Fe in an interstitial position in ceria (cerium(IV) oxide) [Fm-3m] was studied in r2SCAN with HSE06 band edges (remark: further charges may be stable), where its (4+/3+) transition level below the conduction band equals 2.61 eV, its (3+/2+) triple donor level below the conduction band equals 2.08 eV, its (2+/+) double donor level above the valence band equals 1.92 eV and its (2+/+) double donor level below the conduction band equals 1.59 eV. An Al-site vacancy in barium aluminum niobate [Fm-3m] was studied in HSE06 (remark: further charges may be stable), where its (2+/+) double donor level below the conduction band equals 3.60 eV, its (+/3−) transition level above the valence band equals 0.97 eV and its (+/3−) transition level below the conduction band equals 3.51 eV. C on O's site in AgAlO2 [Pna21] (site 4a at 0.12 0.17 0.44) was studied in HSE06, where its (+/0) donor level below the conduction band equals 1.20 eV and its (0/−) acceptor level above the valence band equals 2.03 eV. Within r2SCAN with HSE06 band edges, a Nb-site vacancy in Wadsley–Roth Nb9O21(PO4) [I-4] (at (x, y, z) = (0.11, 0.67, -0.0), Wyckoff 8g) (remark: By its imaginary polar vibration the perfect crystal would distort at 0 K, and these numbers are for the undistorted form) is found to have a (+/0) donor level below the conduction band of 2.45 eV, a (0/−) acceptor level above the valence band of 1.60 eV, a (0/−) acceptor level below the conduction band of 2.08 eV, a (−/5−) transition level above the valence band of 2.04 eV and a (−/5−) transition level below the conduction band of 1.65 eV. Fe replacing Hf in Hf7ZrO16 [P-1] (on the 2i (0.33, 0.59, 0.47) site) was studied in r2SCAN with HSE06 band edges (remark: further charges may be stable), where its (+/0) donor level below the conduction band equals 4.56 eV, its (0/−) acceptor level below the conduction band equals 4.44 eV, its (−/2−) double acceptor level above the valence band equals 3.65 eV and its (−/2−) double acceptor level below the conduction band equals 1.94 eV. Within r2SCAN with HSE06 band edges, W on Nb's site in RbNbO3 [P4mm] (remark: further charges may be stable) is found to have a (+/0) donor level below the conduction band of 0.01 eV. Within HSE06, Ho replacing Cu in CuNbO3 [P21/c] (remark: further charges may be stable; 4f levels left out) is found to have a (2+/+) double donor level below the conduction band of 0.04 eV, a (+/0) donor level above the valence band of 1.82 eV and a (+/0) donor level below the conduction band of 0.00 eV. The Zr self-interstitial in Hf3ZrO8 [I-42m] was studied in r2SCAN with HSE06 band edges (remark: further charges may be stable), where its (4+/3+) transition level below the conduction band equals 2.53 eV, its (3+/2+) triple donor level above the valence band equals 3.67 eV, its (3+/2+) triple donor level below the conduction band equals 2.49 eV, its (2+/+) double donor level above the valence band equals 4.31 eV and its (2+/+) double donor level below the conduction band equals 1.84 eV. Within r2SCAN with HSE06 band edges, a Ca-site vacancy in barium calcium tungsten oxide [I4/m] is found to have a (4+/3+) transition level below the conduction band of 3.17 eV, a (3+/2−) transition level above the valence band of 1.45 eV and a (3+/2−) transition level below the conduction band of 2.87 eV. N replacing S in Nd2Ti2O5S2 [I4/mmm] was studied in r2SCAN with HSE06 band edges (remark: further charges may be stable; 4f levels left out), where its (0/−) acceptor level below the conduction band equals 1.82 eV.